1. KSr2P in R-3m: DFT-r2SCAN unit cell volume (hexagonal axes) 602.8 Å³, number of atoms in the cell 12
2. cristobalite-type AsBO4: PET-OMAD-S+D3(BJ) (machine-learned potential) unit cell volume (Z = 2) 136.0 Å³
3. Fe2Pt3 in Fdd2: SevenNet-l3i5 (machine-learned potential) cell volume V 567.1 Å³, number of atoms in the cell 40
4. Co3Mo in Pm-3m: DFT-PBEsol cell volume V (Z = 1) 44.36 Å³, volume per atom 11.09 Å³